DFT results

BaHfF6 (barium hexafluorohafnate) in No. 225 by r2SCAN => EFG V_zz (Ba) 0.00 ×10²¹ V/m², EFG V_zz (Hf) 0.00 ×10²¹ V/m², EFG V_zz (F) 3.76 ×10²¹ V/m², (V_xx − V_yy)/V_zz at the F site 0.00
bixbyite diindium trioxide, aluminum-on-indium substitution neighboring a zinc-on-indium substitution by HSE06 (remark: the host may rearrange around Al_In–Zn_In(+1); the host may rearrange around Zn_In(+1)) => binding energy E_b (Al_In^0 + Zn_In^+ ⇌ (Al_In–Zn_In)^+, isolated defects minus complex) 0.34 eV
BaLaFeTaO6 in No. 82, -0.8% uniaxial strain along [100] by PET-OMat-S (machine-learned potential) => average volume per atom 13.7 Å³/atom
CsMgAs in No. 129 by HSE06 => calculated E_g 1.88 eV
Y7Hf in No. 225 by r2SCAN => 4d orbital population per Y atom (occupied states) 2.1, centre of gravity of the occupied Y 4d states with respect to the Fermi energy -1.01 eV, 5d orbital population per Hf atom (occupied states) 2.8, centre of gravity of the occupied Hf 5d states with respect to the Fermi energy -0.92 eV
Cu(NH3)5F2·NH3 in P21 by r²SCAN+rVV10 => compression modulus 25 GPa
AlB2-type hafnium diboride in No. 191, dilute magnesium-on-hafnium substitution by r2SCAN => enthalpy of solution at saturation -0.08 eV, volume change ΔV -1.0 Å³ per solute atom
Sc2Fe3Cu in No. 194 by r²SCAN+SOC => orbital magnetic moment of scandium with spins along c -0.001 μ_B, orbital magnetic moment of copper with spins along c 0.012 μ_B, orbital magnetic moment of scandium with spins along the a axis -0.004 μ_B, orbital magnetic moment of copper with spins along the a axis 0.015 μ_B
tetragonal Ba4Sb2O(101)/tetragonal CuInS2(103) by r²SCAN+rVV10 => work of separation W_sep 1.54 J m⁻², d_min (film–substrate) 2.14 angstrom, interface dipole -2.97 eV
Sc4SiPTe2 in P2/m by r2SCAN => compression modulus 78 GPa
TlHg2Nb3O10 in No. 156 by r2SCAN => net spin moment 0.00 Bohr magnetons per atom
Ca2ZrTiSi2O10 in No. 2, manganese-on-zirconium substitution by r²SCAN with HSE06 band edges (remark: further charges may be stable) => E_c − ε(2+/+) 4.45 eV, ε(0/-) − E_v 2.88 eV, E_c − ε(0/-) 2.14 eV, ε(-/2-) − E_v 4.10 eV, E_c − ε(-/2-) 0.91 eV
C12H12CdI2N2 in No. 15 by r²SCAN+rVV10 shifted to the HSE06 gap => refractive index at 589 nm at 37° to the c axis 1.77, b-axis refractive index at 589 nm 1.98, n (λ = 589 nm, E at 46° to a) 2.21
Na3As (trisodium arsenide) in No. 194, sulfur-on-arsenic substitution, in the growth that favours it most by r²SCAN with HSE06 band edges (remark: further charges may be stable) => formation energy (E_F = E_g/2) -0.16 eV
Hf3N2 in No. 167 by r2SCAN => 5d orbital population per Hf atom (occupied states) 2.7, centre of gravity of the occupied Hf 5d states with respect to the Fermi energy -2.65 eV, 2p orbital population per N atom (occupied states) 4.1, centre of gravity of the occupied N 2p states with respect to the Fermi energy -4.98 eV
PdAuO2 in C2/m by r2SCAN => optical absorption per unit volume of a small spherical particle in water between 400 and 700 nm 15 μm²/μm³, optical absorption per unit volume of a small spherical particle in water between 700 and 1350 nm 5.6 μm²/μm³
cubic SrTiO3(100) covered by hexagonal InN(10-10) by HSE06 (remark: this method missed its lab check) => VBM of the film relative to the substrate 0.63 eV, CBM of the film relative to the substrate -2.00 eV
NaLa2(CO3)3F in No. 187, conduction electrons by r²SCAN+SOC (remark: The electrons are so heavy that they may hop rather than move in bands, which the calculation assumes) => S (300 K, doping 1e+18 cm⁻³) -655 μV K⁻¹, S (300 K, doping 1e+19 cm⁻³) -457 μV K⁻¹, S (300 K, doping 1e+20 cm⁻³) -262 μV K⁻¹, S (300 K, doping 1e+21 cm⁻³) -91 μV K⁻¹
elpasolite Cs2KInF6 in No. 225 by r2SCAN => rigidity modulus 18.0 GPa, Young's modulus (Y) 46.6 GPa, Poisson's ratio (μ) 0.29, volumetric mass density 4.47 g/cm^3, bulk modulus 37.4 GPa, universal anisotropy index A^U 0.87
La3MnInS7 in P63, at 300 K by r2SCAN => lattice contribution to the thermal conductivity parallel to a 1.1 W m⁻¹ K⁻¹, phonon thermal conductivity along b 1.1 W m⁻¹ K⁻¹, phonon thermal conductivity parallel to c 1.8 W m⁻¹ K⁻¹
cubic BaSnO3(110)/cubic BAs(110) by r²SCAN+rVV10 => work of separation W_sep 2.23 J m⁻², d_min (film–substrate) 1.40 angstrom, interface dipole -0.389 eV
C5H12N2S in No. 14, at 0.5 GPa by r²SCAN+D4 => calculated E_g 4.17 eV
Y2Al3Sn in No. 25 by r2SCAN => yttrium 4d density of states at the Fermi energy per eV per yttrium atom 0.68, aluminum 3p density of states at the Fermi energy per eV per aluminum atom 0.24, tin 5s density of states at the Fermi energy per eV per tin atom 0.014, tin 5p density of states at the Fermi energy per eV per tin atom 0.13
LaCuTeSe in No. 14 by r²SCAN+rVV10 => 5d orbital population per La atom (occupied states) 1.9, 4f orbital population per La atom (occupied states) 0.2, occupied La 4f band center relative to the valence band maximum -1.96 eV, 3d orbital population per Cu atom (occupied states) 9.8, occupied Cu 3d band center relative to the valence band maximum -2.47 eV, 5s orbital population per Te atom (occupied states) 1.7